Within r²SCAN, KB21H18 in C2 is found to have a hole mass (along b) of 11 m_e and a hole mass (along a) of 18 m_e.
Al2CO in I-42d (-2% uniaxial strain along [100]) was studied in r²SCAN, where its lowest optical phonon at the zone centre (negative if imaginary) equals 274.7 cm⁻¹, its mean lattice thermal conductivity at 300 K equals 43.94 W/(m K), its lattice thermal conductivity across the c axis at 300 K equals 41.88 W/(m K), its lattice thermal conductivity along the c axis at 300 K equals 48.07 W/(m K) and its mean lattice thermal conductivity at 300 K with a single isotope of each element equals 44.01 W/(m K).
Within r²SCAN, AlTi2O5 (aluminum titanium oxide) in Cmcm is found to have a volume of 10.8 Å³/atom.
Within r²SCAN, Mg3NiPd12 intermetallic in P4/mmm is found to have a mean Bader basin volume (Mg) of 5.3 Å³, a mean Bader basin volume (Ni) of 11.2 Å³ and a mean Bader basin volume (Pd) of 17.6 Å³.
Within r²SCAN, HfTi2C (hafnium titanium carbide) in C2/m is found to have a root-mean-square Fermi velocity of 2.01 10⁵ m/s.
Within r²SCAN, a neutral missing niobium atom in eta-Fe3Nb3N (Nb-rich) is found to have a unrelaxed formation energy of 3.59 eV and a change of net moment of -3.7 μB.
W2Si (tungsten silicide) in Fddd was studied in r²SCAN, where its field gradient Vzz (Si) equals 3.28 ×10²¹ V/m² and its field gradient's asymmetry (Si) equals 0.01.
Ca2SnI3 in P-3m1 was studied in HSE, where its calculated least direct gap equals 1.56 eV and its calculated band gap with spin-orbit coupling equals 1.01 eV.